Simulation summary

crystal & space group & method & result \\
\hline
Au$_{2}$PtCa$_{5}$ & Pbam & DFT-r2SCAN & distance to the convex hull 24 meV per atom; cohesive energy E$_{c}$ 3.62 eV atom⁻¹; total density of states (TDOS) at E$_{F}$ 0.50 per eV per atom; bare electronic specific heat coefficient γ 9.36 mJ/(mol K²); D$_{calc}$ 5.98 g/cm^3; SOC-corrected formation energy -0.747 eV atom⁻¹ \\
RuNb$_{2}$Si$_{2}$ & C2/m & DFT-r2SCAN & distance to the convex hull 57 meV per atom; cohesive energy E$_{c}$ 6.36 eV atom⁻¹; total density of states (TDOS) at E$_{F}$ 0.39 per eV per atom; bare electronic specific heat coefficient γ 4.55 mJ/(mol K²); D$_{calc}$ 7.51 g/cm^3 \\
Y2Rh5Zn2Sb & P4/mbm & DFT-r2SCAN & distance to the convex hull 20 meV per atom; cohesive energy E$_{c}$ 4.82 eV atom⁻¹; total density of states (TDOS) at E$_{F}$ 0.43 per eV per atom; bare electronic specific heat coefficient γ 10.1 mJ/(mol K²); D$_{calc}$ 9.34 g/cm^3; SOC-corrected formation energy -0.718 eV atom⁻¹ \\
SrPd4Sn4 & I4/m & DFT-r2SCAN & distance to the convex hull 94 meV per atom; cohesive energy E$_{c}$ 4.02 eV atom⁻¹; total density of states (TDOS) at E$_{F}$ 0.18 per eV per atom; bare electronic specific heat coefficient γ 3.87 mJ/(mol K²); D$_{calc}$ 7.68 g/cm^3; SOC-corrected formation energy -0.539 eV atom⁻¹ \\
Ga$_{5}$Cu$_{2}$Ba & Immm & DFT-r2SCAN & distance to the convex hull 66 meV per atom; cohesive energy E$_{c}$ 3.30 eV atom⁻¹; total density of states (TDOS) at E$_{F}$ 0.33 per eV per atom; bare electronic specific heat coefficient γ 6.16 mJ/(mol K²); D$_{calc}$ 6.80 g/cm^3 \\
Ga$_{3}$La$_{4}$Ge & Pmm2 & DFT-r2SCAN & distance to the convex hull 15 meV per atom; cohesive energy E$_{c}$ 4.29 eV atom⁻¹; total density of states (TDOS) at E$_{F}$ 0.62 per eV per atom; bare electronic specific heat coefficient γ 11.60 mJ/(mol K²); D$_{calc}$ 6.24 g/cm^3 \\
Pd$_{2}$CoSe$_{2}$ & Ibam & DFT-r2SCAN & distance to the convex hull 62 meV per atom; cohesive energy E$_{c}$ 3.85 eV atom⁻¹; total density of states (TDOS) at E$_{F}$ 0.48 per eV per atom; bare electronic specific heat coefficient γ 5.60 mJ/(mol K²); D$_{calc}$ 8.91 g/cm^3 \\
MnNi2Pd6 & C2/m & DFT-r2SCAN & distance to the convex hull 41 meV per atom; cohesive energy E$_{c}$ 4.26 eV atom⁻¹; total density of states (TDOS) at E$_{F}$ 0.55 per eV per atom; bare electronic specific heat coefficient γ 11.61 mJ/(mol K²); D$_{calc}$ 10.6 g/cm^3 \\